DFT results

According to DFT-HSE06, Rh2CuAl3 [P4/mmm] has a calculated energy band gap of 0.0 eV.
According to DFT-r2SCAN, ScPt2 [C2/m] has an avg. Bader vol. (Sc) of 9.5 Å3 and an avg. Bader vol. (Pt) of 19.9 Å3.